Computed values

ZnAs2 (space group I4122)
functional: r2SCAN meta-GGA
volume of the unit cell: 257.6 Å³
number of formula units Z: 4

Hf5ZrP2As2 (space group Amm2)
functional: HSE06 hybrid DFT
volume of the conventional unit cell (20 atoms): 389.9 Å³

La2PdCu5 (space group Cmcm)
functional: r2SCAN meta-GGA
volume of the conventional unit cell (Z = 4): 590.4 Å³

Ru (space group Im-3m)
functional: PET-OMat-S (machine-learned potential)
unit-cell volume (2 atoms): 28.59 Å³
volume per atom: 14.30 Å³

zinc lanthanum oxide ZnLa2O4 (space group I4/mmm)
functional: DFT (PBEsol)
unit cell volume: 190.1 Å³
number of formula units Z: 2

lead zirconium oxide PbZrO3 (space group R-3)
functional: HSE06 hybrid DFT
remark: doubtful: it relaxed to a cell whose proportions differ from the given one's by over 8%
cell volume (hexagonal axes, 30 atoms): 564.9 Å³

InGaNSb (space group R3m)
functional: DFT (PBEsol)
cell volume (hexagonal axes): 257.3 Å³
number of formula units Z: 3

Ga3NAs2 (space group P3m1)
functional: mBEEF
unit cell volume (6 atoms): 113.9 Å³

Gd-Pt compound GdPt (space group Pnma)
functional: BLYP
volume of the unit cell: 193.8 Å³
number of atoms in the cell: 8

molybdenum aluminum germanide MoAlGe (space group I4mm)
functional: SCAN
volume of the conventional unit cell (Z = 2): 89.38 Å³

inverse spinel MgIn2S4 (space group Imma)
functional: rVV10
unit-cell volume: 643.4 Å³
number of formula units Z: 4

W3P2N (space group R32)
functional: r2SCAN meta-GGA
volume of the conventional unit cell (hexagonal axes): 236.6 Å³
number of formula units Z: 3